Calculated properties

DFT (PBE) gives the Nb-Fe-Pd-Sn compound Nb₂FePdSn₂ (I4̄2d, No. 122) a crystallographic density D_x of 8.49 g cm⁻³ and an energy of cohesion of 5.08 eV/atom.

DFT (PBE) gives the Li-Sc-Pd compound LiSc₂Pd (P4/mmm, No. 123) a crystallographic density D_x of 4.33 g cm⁻³, an energy of cohesion of 3.76 eV/atom and an electronic DOS g(E_F) of 0.98 per eV per atom.

DFT (PBE) predicts that the iron hafnium tantalum oxide FeHfTa₄O₁₃ (Cm, No. 8) has a crystallographic density D_x of 7.25 g cm⁻³, an energy above the convex hull of competing phases of 33 meV/atom, an energy of cohesion of 7.17 eV/atom and an electronic DOS g(E_F) of 0.25 per eV per atom.

DFT (r2SCAN) predicts that the molybdenum cobalt silicide MoCoSi (Pnma, No. 62) has a crystallographic density D_x of 8.13 g cm⁻³, an energy of cohesion of 5.41 eV/atom and an electronic DOS g(E_F) of 0.52 per eV per atom.

DFT (r2SCAN) predicts that CsAu2As (Pnma) has a crystallographic density D_x of 7.61 g cm⁻³ and an energy of cohesion of 3.06 eV/atom.

r²SCAN+rVV10 gives HgGaBSe₄ (I4̄, No. 82) a crystallographic density D_x of 6.37 g cm⁻³, an energy above the convex hull of competing phases of 13 meV/atom and an energy of cohesion of 3.38 eV/atom.

r²SCAN+rVV10 predicts that Sb₂O₅ (antimony pentoxide) (C2/c, No. 15) has a crystallographic density D_x of 6.73 g cm⁻³, an energy above the convex hull of competing phases of -137 meV/atom and an energy of cohesion of 4.33 eV/atom. When it is measured, the density is 6.7 g/cm³ and the cohesive energy is 4.2 eV per atom.

DFT (r2SCAN) predicts that the lutetium copper selenide LuCu₃Se₃ (P3̄1m, No. 162) has a crystallographic density D_x of 7.45 g cm⁻³, an energy above the convex hull of competing phases of 30 meV/atom and an energy of cohesion of 4.19 eV/atom. Measurements on LuCu3Se3 (trigonal, Cu2Gd2/3Se2 type) find a density of 7.33 g/cm³ (X-ray).

r²SCAN+rVV10 gives KCu2Sb4 (Fddd) a crystallographic density D_x of 5.42 g cm⁻³, an energy above the convex hull of competing phases of 76 meV/atom, an energy of cohesion of 3.00 eV/atom and an electronic DOS g(E_F) of 0.23 per eV per atom.

DFT (r2SCAN) gives the magnesium palladium arsenide Mg₄Pd₅As₄ (P4̄3m, No. 215) a crystallographic density D_x of 6.75 g cm⁻³, an energy of cohesion of 3.54 eV/atom and an electronic DOS g(E_F) of 0.376 per eV per atom.

DFT (r2SCAN) predicts that Eu₆Sn₂NCl (Fm3̄m, No. 225) has a crystallographic density D_x of 6.92 g cm⁻³, an energy of cohesion of 3.71 eV/atom and an electronic DOS g(E_F) of 0.25 per eV per atom.

DFT (r2SCAN) gives Tl3NbTe4 (I-43m) a crystallographic density D_x of 6.84 g cm⁻³, an energy above the convex hull of competing phases of 0 meV/atom and an energy of cohesion of 3.14 eV/atom.